First-principles data

Sn2NbS2 (space group R3m)
functional: r2SCAN meta-GGA
magnetic moment: 0.00 μB/formula unit

La2ThO4Te (space group P4/nmm)
functional: r2SCAN meta-GGA
magnetic moment: 0.00 μB/formula unit

LiAg7Hf4(PO4)8 (space group P1)
functional: r2SCANh
magnetic moment: 0.00 μB/formula unit

MgV3O4 (space group Pmmm)
functional: r2SCAN+U
magnetic moment: 0.00 μB/formula unit

YCoIn5 (space group P4/mmm)
functional: r2SCAN meta-GGA
magnetic moment: 0.00 μB/formula unit

Ti5AuN2 (space group Cmmm)
functional: r2SCAN meta-GGA
magnetic moment: 0.00 μB/formula unit

MnPbSeTe (space group P4mm)
functional: HSE06 hybrid DFT
remark: not the ground state
magnetic moment: 5.0 μB/formula unit

LiCo2GaSe4 (space group I-42m)
functional: PBEsol+U
magnetic moment: 0.00 μB/formula unit

Cu5Al (space group Pmmn)
functional: r2SCAN meta-GGA
magnetic moment: 0.00 μB/formula unit

Ta2Re2S7Se (space group P3m1)
functional: DFT-LDA
magnetic moment: 0.00 μB/formula unit

AgMg2AlSe4 (space group Pmn2_1)
functional: r2SCAN meta-GGA
magnetic moment: 0.00 μB/formula unit

LuB3 (space group Pmc2_1)
functional: r2SCAN meta-GGA
magnetic moment: 0.00 μB/formula unit

LaZnC (space group C2/m)
functional: GGA-PBEsol
magnetic moment: 0.00 μB/formula unit

MnCo5Pt2 (space group I4/mmm)
functional: r2SCAN meta-GGA
remark: another spin order may be lower
magnetic moment: 14.18 μB/formula unit

NbMo7 (space group P4/mmm)
functional: r2SCAN meta-GGA
magnetic moment: 0.00 μB/formula unit

TaW3B2 (space group Fmm2)
functional: r2SCAN meta-GGA
magnetic moment: 0.00 μB/formula unit

FeCo3Zn4 (space group P4/mmm)
functional: r2SCAN meta-GGA
remark: another spin order may be lower
magnetic moment: 6.81 μB/formula unit

NdFeO3 (space group Pnma)
functional: revPBE+D3
remark: in its own antiferromagnetic order; 4f moments left out
magnetic moment: 0.00 μB/formula unit

ScZr2Te2 (space group I4mm)
functional: r2SCAN+rVV10
magnetic moment: 0.00 μB/formula unit

Cd2MnCl6 (space group P-31m)
functional: MS2
remark: another spin order may be lower
magnetic moment: 5.00 μB/formula unit

MnPdPtNi (space group Pmmm)
functional: GGA-PBE
magnetic moment: 4.79 μB/formula unit

TaCo6Be (space group Fm-3m)
functional: r2SCAN meta-GGA
magnetic moment: 7.11 μB/formula unit

W2N (ditungsten nitride) (space group I4_1/amd)
functional: r2SCAN+rVV10
magnetic moment: 0.00 μB/formula unit

tetragonal scheelite BiVO4 (space group I41/a)
functional: r2SCAN meta-GGA
magnetic moment: 0.00 μB/formula unit

DyAgSi (space group P-62m)
functional: v2-sregTM
remark: other calculations of this phase find no net moment
magnetic moment: 4.77 μB/formula unit

YBiAl2O6 (space group P2_1/m)
functional: r2SCAN meta-GGA
magnetic moment: 0.00 μB/formula unit

Pb3EuCl8 (space group R-3m)
functional: r2SCAN+rVV10
remark: the magnetic order is undecided
magnetic moment: 6.95 μB/formula unit

La2Mg (space group I4/mmm)
functional: r2SCAN meta-GGA
magnetic moment: 0.8 μB/formula unit

Co4RuNi (space group P-6m2)
functional: DFT-LDA
remark: another spin order may be lower
magnetic moment: 6.03 μB/formula unit

ScCo5 (space group P6/mmm)
functional: GGA-PBEsol
magnetic moment: 6.80 μB/formula unit

SbB3O6 (space group C2)
functional: r2SCAN+rVV10
magnetic moment: 0.00 μB/formula unit

Cu3WSe5 (space group P-3)
functional: r2SCAN+rVV10
magnetic moment: 0.00 μB/formula unit